We ran PBEsol+DMFT on Cu3VS3Te (R3m) and found that its maximum long-time d-shell magnetic moment in the paramagnetic phase is 0.006 μB and its maximum instantaneous local moment of a d shell is 1.750 μB.
We ran DD-RSH-CAM on a substitutional N impurity at the O site in SrHfSi3O9 (P-6c2) (site 6k at 0.42 0.29 0.25) and found that its (0/-1) defect level above the top of the valence band is 4.54 eV and its (0/-1) defect level below the bottom of the conduction band is 4.40 eV.